r2SCAN+rVV10 predicts that CsAtBr4 in C2/c has a m_e* (DOS) of 6.0 mₑ, an effective density of states in the conduction band at 300 K of 3.7e+20 per cm³, an energy difference between the first and second conduction bands of 0.02 eV, a hole effective mass of 3.3 mₑ, an effective hole mass for density of states calculations of 8.5 mₑ and an effective density of states in the valence band at 300 K of 6.2e+20 per cm³.
r2SCAN+rVV10 gives Cs₂SrZn₂S₄ (cesium strontium zinc sulfide) in C2/m a m_e* (DOS) of 0.33 mₑ, an effective density of states in the conduction band at 300 K of 4.7e+18 per cm³, an energy difference between the first and second conduction bands of 0.26 eV, a hole effective mass of 1.4 mₑ, an effective hole mass for density of states calculations of 4.1 mₑ and an effective density of states in the valence band at 300 K of 2.1e+20 per cm³.
DFT (r2SCAN) gives holmium tantalate in C2/c a m_e* (DOS) of 3.2 mₑ, an effective density of states in the conduction band at 300 K of 1.4e+20 per cm³, an energy difference between the first and second conduction bands of 0.08 eV, a hole effective mass of 2.3 mₑ, an effective hole mass for density of states calculations of 2.8 mₑ and an effective density of states in the valence band at 300 K of 1.2e+20 per cm³.
r2SCAN+U gives LiCa₃FeO₆ (lithium calcium iron oxide) in R3̄c a m_e* (DOS) of 7.0 mₑ, an effective density of states in the conduction band at 300 K of 4.6e+20 per cm³, a CB1–CB2 separation within the CBM spin channel of 0.00 eV, a hole effective mass of 3.2 mₑ, an effective hole mass for density of states calculations of 6.8 mₑ and an effective density of states in the valence band at 300 K of 4.4e+20 per cm³.
r2SCAN+rVV10 gives Rb₄Sc₃UTe₈ (rubidium scandium uranium telluride) in R3̄m a m_e* (DOS) of 0.90 mₑ, an effective density of states in the conduction band at 300 K of 2.2e+19 per cm³, a CB1–CB2 separation within the CBM spin channel of 0.00 eV, an E_CBM(opposite spin) − E_CBM of 0.08 eV, a hole effective mass of 2.8 mₑ and an effective hole mass for density of states calculations of 1.9 mₑ.
DFT (r2SCAN) gives K3MnCrO8 in R3m a m_e* (DOS) of 32 mₑ, an effective density of states in the conduction band at 300 K of 4.6e+21 per cm³, an energy difference between the first and second conduction bands of 0.00 eV, a hole effective mass of 3.7 mₑ, an effective hole mass for density of states calculations of 5.7 mₑ and an effective density of states in the valence band at 300 K of 3.4e+20 per cm³.
DFT (r2SCAN) predicts that AgCuAl₂O₄ (silver copper aluminum oxide) in P6̄m2 has a m_e* (DOS) of 0.98 mₑ, an effective density of states in the conduction band at 300 K of 2.4e+19 per cm³, an energy difference between the first and second conduction bands of 1.83 eV, a hole effective mass of 3.5 mₑ, an effective hole mass for density of states calculations of 13 mₑ and an effective density of states in the valence band at 300 K of 1.1e+21 per cm³.
DFT (r2SCAN) predicts that Cs2NaRuOF5 in I4mm has a m_e* (DOS) of 17 mₑ, an effective density of states in the conduction band at 300 K of 1.7e+21 per cm³, a CB1–CB2 separation within the CBM spin channel of 0.00 eV, an effective hole mass for density of states calculations of 27 mₑ, an effective density of states in the valence band at 300 K of 3.5e+21 per cm³ and an E(VB) − E(VB−1) in the spin channel of the valence-band maximum of 0.31 eV.